r²SCAN solubility by mass action in a pair-diffusion simulation predicts that 30 nm of Si with 1×10²¹ cm⁻³ P on 1×10¹⁸ cm⁻³ B, after 0.0086 s at 1250 °C with 0.48 times the interstitials has an active dopant at the surface of 31.6 10¹⁹ cm⁻³.

a learned potential, quasi-harmonic to first order, on a structure that the potential relaxed and DFT didn't predicts that La4Ga3 in I-43d, cubic has a thermal expansion along c at 300 K by a learned potential of 12.2 10⁻⁶/K.

SevenNet-l3i5+D3(BJ) (machine-learned potential) gives RbN3 (rubidium azide) in R-3m, rhombohedral a lowest optical phonon at the zone centre (negative if imaginary) of 109.2 cm⁻¹.

HSE06+D3 gives WMo2Te6 in R3m, rhombohedral a volume of 23.5 Å³/atom.